Simulation summary

## MgGaF5 in C2221, (010) surface, ending in 2 F over Mg
DFT-r2SCAN results
lowest empty surface level below the bottom of the conduction band: 0.22 eV
mean of the two principal surface stresses (tension positive): -1.3 N/m

## chalcopyrite zinc germanium arsenide in I-42d, (110) facet, ZnGeAs2-terminated, with ZnGeAs2 beneath
DFT-r2SCAN results
lowest empty surface level below the bottom of the conduction band: 0.15 eV
mean of the two principal surface stresses (tension positive): 0.7 N/m

## ordered BeSe0.5S0.5 in I-42d, (102) facet, Be2SeS-terminated, with Be2SeS beneath
DFT-r2SCAN results
lowest empty surface level below the bottom of the conduction band: 0.31 eV
mean of the two principal surface stresses (tension positive): 0.4 N/m

## ferrous oxide in C2/c, (10-1) facet, FeO-terminated, with FeO beneath
r²SCAN+U results
lowest empty surface level below the bottom of the conduction band: 0.10 eV
mean of the two principal surface stresses (tension positive): 2.4 N/m

## SrAg2MnV2O8 in C2/c, (001) facet, terminated by half a layer of SrO2, with V beneath
r²SCAN+U results
lowest empty surface level below the bottom of the conduction band: 0.19 eV
mean of the two principal surface stresses (tension positive): 1.6 N/m

## Bi3(TeO6)(BO3) in P6_3, (10-10) facet, terminated by half a layer of O, with half a layer of O and O beneath
DFT-r2SCAN results
lowest empty surface level below the bottom of the conduction band: 0.24 eV
mean of the two principal surface stresses (tension positive): 1.1 N/m

## Ti3Sn2O10 in Cmm2, (010) surface, ending in 5 O over Ti6Sn4O10
DFT-r2SCAN results
lowest empty surface level below the bottom of the conduction band: 0.25 eV
mean of the two principal surface stresses (tension positive): 1.1 N/m